Crystal	Space group	Theory	Result
PdNb$_2$Se$_5$	C2/m, #12	r2SCAN	convex hull distance ΔE$_{hull}$ 9 meV atom⁻¹; cohesive energy E$_c$ 4.56 eV/atom; density of states at the Fermi level 0.30 per eV per atom; unrenormalized Sommerfeld coefficient γ$_0$ 5.76 mJ/(mol K²); crystal density 6.55 g/cm3
Pt$_2$Ir$_2$La$_3$Ge$_4$	Immm, #71	r2SCAN	convex hull distance ΔE$_{hull}$ 0.0 meV atom⁻¹; cohesive energy E$_c$ 5.88 eV/atom; density of states at the Fermi level 0.55 per eV per atom; unrenormalized Sommerfeld coefficient γ$_0$ 14.3 mJ/(mol K²); crystal density 10.74 g/cm3; ΔE$_f$ with SOC -1.061 eV/atom
Rh2NbIn	P4/mmm	r2SCAN	convex hull distance ΔE$_{hull}$ 28 meV atom⁻¹; cohesive energy E$_c$ 5.42 eV/atom; density of states at the Fermi level 0.58 per eV per atom; unrenormalized Sommerfeld coefficient γ$_0$ 5.44 mJ/(mol K²); crystal density 10.67 g/cm3
RuTa$_4$C$_2$	Cmcm, #63	r2SCAN	convex hull distance ΔE$_{hull}$ 70 meV atom⁻¹; cohesive energy E$_c$ 8.19 eV/atom; density of states at the Fermi level 0.44 per eV per atom; unrenormalized Sommerfeld coefficient γ$_0$ 7.21 mJ/(mol K²); crystal density 14.61 g/cm3; ΔE$_f$ with SOC -0.570 eV/atom
Ti$_4$SiBi$_2$	I4/mcm, #140	r2SCAN	convex hull distance ΔE$_{hull}$ 0.0 meV atom⁻¹; cohesive energy E$_c$ 4.50 eV/atom; density of states at the Fermi level 0.94 per eV per atom; unrenormalized Sommerfeld coefficient γ$_0$ 15.47 mJ/(mol K²); crystal density 7.75 g/cm3; ΔE$_f$ with SOC -0.485 eV/atom
Ta5Zn	Cmmm	r2SCAN	convex hull distance ΔE$_{hull}$ 90 meV atom⁻¹; cohesive energy E$_c$ 6.84 eV/atom; density of states at the Fermi level 0.97 per eV per atom; unrenormalized Sommerfeld coefficient γ$_0$ 13.74 mJ/(mol K²); crystal density 15.46 g/cm3; ΔE$_f$ with SOC 0.033 eV/atom
AuAg$_2$Sr$_8$	C2/m, #12	r2SCAN	convex hull distance ΔE$_{hull}$ 37 meV atom⁻¹; cohesive energy E$_c$ 2.37 eV/atom; density of states at the Fermi level 0.89 per eV per atom; unrenormalized Sommerfeld coefficient γ$_0$ 23.1 mJ/(mol K²); crystal density 3.76 g/cm3; ΔE$_f$ with SOC -0.235 eV/atom
AlGa$_2$La	C2/m, #12	r2SCAN	convex hull distance ΔE$_{hull}$ 0.0 meV atom⁻¹; cohesive energy E$_c$ 3.97 eV/atom; density of states at the Fermi level 0.16 per eV per atom; unrenormalized Sommerfeld coefficient γ$_0$ 1.52 mJ/(mol K²); crystal density 5.83 g/cm3
Sn$_2$PdIrLa	P4/nmm, #129	r2SCAN	convex hull distance ΔE$_{hull}$ 0.0 meV atom⁻¹; cohesive energy E$_c$ 5.13 eV/atom; density of states at the Fermi level 0.57 per eV per atom; unrenormalized Sommerfeld coefficient γ$_0$ 6.70 mJ/(mol K²); crystal density 9.99 g/cm3; ΔE$_f$ with SOC -0.784 eV/atom
Y$_2$B$_4$C	Immm, #71	r2SCAN	convex hull distance ΔE$_{hull}$ 0.0 meV atom⁻¹; cohesive energy E$_c$ 6.45 eV/atom; density of states at the Fermi level 0.22 per eV per atom; unrenormalized Sommerfeld coefficient γ$_0$ 3.64 mJ/(mol K²); crystal density 4.75 g/cm3
GaRhV$_2$	I4/mmm, #139	r2SCAN	convex hull distance ΔE$_{hull}$ 8 meV atom⁻¹; cohesive energy E$_c$ 4.87 eV/atom; density of states at the Fermi level 0.38 per eV per atom; unrenormalized Sommerfeld coefficient γ$_0$ 3.56 mJ/(mol K²); crystal density 8.48 g/cm3
Sn$_3$Au$_8$La$_3$	Immm, #71	r2SCAN	convex hull distance ΔE$_{hull}$ 58 meV atom⁻¹; cohesive energy E$_c$ 4.14 eV/atom; density of states at the Fermi level 0.41 per eV per atom; unrenormalized Sommerfeld coefficient γ$_0$ 13.3 mJ/(mol K²); crystal density 12.04 g/cm3; ΔE$_f$ with SOC -0.657 eV/atom